Within r2SCAN meta-GGA, orthorhombic CaReO<sub>4</sub>Cl·2H<sub>2</sub>O [Cmcm] is found to have a V<sub>zz</sub>(Ca) of 1.91 ×10²¹ V/m², a quadrupole asymmetry parameter for calcium of 0.43, a magnitude of the Ca quadrupole coupling constant of 1.88 MHz, a highest NQR transition frequency for Ca of 0.395 MHz, a V<sub>zz</sub>(Re) of 5.61 ×10²¹ V/m² and a quadrupole asymmetry parameter for rhenium of 0.86.

HgMg3STe3 [Amm2] was studied in r2SCAN+rVV10, where its m<sub>h</sub>* (harmonic average over directions) equals 0.375 m_e.

Within r2SCAN with spin–orbit coupling, cubic Fe<sub>2</sub>NNb<sub>4</sub> [Fd-3m] is found to have a Fe orbital moment for magnetization along the a axis of 0.044 μB.

monoclinic GeSr<sub>2</sub>Te<sub>4</sub> [P2<sub>1</sub>/m] was studied in PET-OMat-S (machine-learned potential), where its volume equals 36 Å³ per atom.

Within r2SCAN+rVV10, rhombohedral Ca<sub>2</sub>PSr [R-3m] is found to have a volume of 40 Å³ per atom.

tetragonal Am<sub>4</sub>CmN<sub>5</sub> [I4/m] was studied in HSE06 hybrid DFT, where its theoretical band gap equals 0.0 eV.

orthorhombic CPtZr<sub>3</sub> [Cmcm] was studied in r2SCAN meta-GGA, where its bulk modulus K equals 164 GPa.

Within r2SCAN meta-GGA, La3Mg3Pd2In [P-62m] is found to have an imaginary part of the interband dielectric function at 3 eV of 9.9 and an imaginary part of the interband dielectric function at 5 eV of 6.5.